compound, symmetry, functional, result
SrLa2O4, Cmcm, PET-OMAD-S+D3(BJ) (machine-learned potential), volume of the unit cell (Z = 4) 463.0 Å³
PbPd2Mn, "Fm-3m, no. 225", MACE-MPA-0 (machine-learned potential), volume of the unit cell (16 atoms) 280.8 Å³; volume per atom 17.55 Å³
LaMn2Ge2, I4/mmm, SevenNet-0 (machine-learned potential), volume of the unit cell 183.2 Å³; number of atoms in the cell 10; volume per atom 18.32 Å³
V5Ti, "C2/m, no. 12", DFT (r2SCAN), volume of the unit cell 173.0 Å³; number of formula units Z 2